Calculated properties

With r²SCAN + SOC, we obtain for holes in Ti2InC MAX phase (remark: The undoped crystal's own electrons and holes change the coefficient by 10 μV/K or more up to 10²¹ per cm³ at 300 K, up to 10²¹ at 600 K and up to 10²¹ at 900 K, and the second set's often at heavier doping and lower temperature too. Those values hang on the overlap, and on giving electrons and holes the same relaxation time. r2SCAN can close a real gap. HSE06 gives these bands no gap) a thermopower at 300 K for a doping level of 1e+18 cm⁻³ of 7 μV K⁻¹, a thermopower at 300 K for a doping level of 1e+19 cm⁻³ of 7 μV K⁻¹, a thermopower at 300 K for a doping level of 1e+20 cm⁻³ of 7 μV K⁻¹ and a thermopower at 300 K for a doping level of 1e+21 cm⁻³ of 7 μV K⁻¹.

With HSE06 + SOC, we obtain for free carriers (electrons) in triclinic RhPS4 (space group P-1) a thermopower at 300 K for a doping level of 1e+18 cm⁻³ of -569 μV K⁻¹, a thermopower at 300 K for a doping level of 1e+19 cm⁻³ of -373 μV K⁻¹, a thermopower at 300 K for a doping level of 1e+20 cm⁻³ of -190 μV K⁻¹ and a thermopower at 300 K for a doping level of 1e+21 cm⁻³ of -67 μV K⁻¹.

With r²SCAN + SOC, we obtain for holes in InTaO3 (space group C2/m) a thermopower at 300 K for a doping level of 1e+18 cm⁻³ of 694 μV K⁻¹, a thermopower at 300 K for a doping level of 1e+19 cm⁻³ of 496 μV K⁻¹, a thermopower at 300 K for a doping level of 1e+20 cm⁻³ of 299 μV K⁻¹ and a thermopower at 300 K for a doping level of 1e+21 cm⁻³ of 110 μV K⁻¹.

Calculations on free carriers (electrons) in tetragonal Ag2CdSnS4 (space group I-42m) with r²SCAN + SOC (remark: The undoped crystal's own electrons and holes change the coefficient by 10 μV/K or more up to 10¹⁸ per cm³ at 900 K, and the second set's often at heavier doping and lower temperature too. Those values hang on the gap, and on giving electrons and holes the same relaxation time. r2SCAN usually makes a gap too narrow. HSE06 gives these bands a gap of 1.31 eV) yield a thermopower at 300 K for a doping level of 1e+18 cm⁻³ of -241 μV K⁻¹, a thermopower at 300 K for a doping level of 1e+19 cm⁻³ of -89 μV K⁻¹ and a thermopower at 300 K for a doping level of 1e+20 cm⁻³ of -27 μV K⁻¹.